Calculations on defect chalcopyrite CdAl2Se4 with PET-OMAD-S (machine-learned potential) yield a unit-cell volume of 354.1 Å³ and a number of atoms in the cell of 14.
With GGA-PBEsol, we obtain for CaZnSn (space group Cmcm) a unit-cell volume (12 atoms) of 282.7 Å³.
With HSE, we obtain for Mn2ZnGaGe2 (space group Cmcm) (remark: doubtful) a unit-cell volume (Z = 4) of 419.0 Å³ and a volume per atom of 17.46 Å³.
With r²SCAN, we obtain for Cu2CdGeS2Te2 (space group Fmm2) a unit-cell volume (32 atoms) of 767.1 Å³.
Calculations on Fe4CuPd2Ni (space group P4/mmm) with MACE-MPA-0 (machine-learned potential) yield a unit-cell volume of 102.7 Å³ and a number of formula units Z of 1.
Calculations on Ba2CrRuO6 (space group P63mc) with r²SCAN yield a unit-cell volume (Z = 2) of 273.0 Å³.
Calculations on Rb3CoF6 (space group Fm-3m) with r2SCAN+rVV10 yield a unit-cell volume of 684.0 Å³, a number of atoms in the cell of 40 and a volume per atom of 17.10 Å³.
With r²SCAN, we obtain for Sr2TaNb4O9 (space group P4/mmm) a unit-cell volume (Z = 1) of 207.4 Å³.
With r2SCAN+D3(BJ), we obtain for CdI2-type SiS2 (space group P-3m1) a unit-cell volume (3 atoms) of 54.15 Å³.
Calculations on UCr2 (space group Fd-3m) with HSE yield a unit-cell volume of 343.1 Å³, a number of formula units Z of 8 and a volume per atom of 14.30 Å³.
Calculations on Ba2CdPaS5 (space group Cmc21) with r2SCAN+rVV10 yield a unit-cell volume of 966.2 Å³ and a number of atoms in the cell of 36.
Calculations on Ag2Au2Br3Cl5 (space group P1) with r2SCAN+D3(BJ) yield a unit-cell volume of 306.8 Å³ and a number of formula units Z of 1.
Calculations on LiFeSn2O6 (space group R3) with MACE-MPA-0 (machine-learned potential) (remark: not the ground state) yield a unit-cell volume (hexagonal axes, 30 atoms) of 347.6 Å³ and a volume per atom of 11.59 Å³.
Calculations on Ta2VN3 (space group P63/mmc) with PET-MAD-S 1.6 (machine-learned potential) yield a unit-cell volume of 121.0 Å³ and a number of atoms in the cell of 12.
Calculations on MgZnSnSiO6 (space group R3) with rigid-ion Morse (force field) yield a unit-cell volume (hexagonal axes) of 306.9 Å³ and a number of formula units Z of 3.
Calculations on NbVBr6 (space group Fm-3m) with LDA+U yield a unit-cell volume (Z = 4) of 1057 Å³.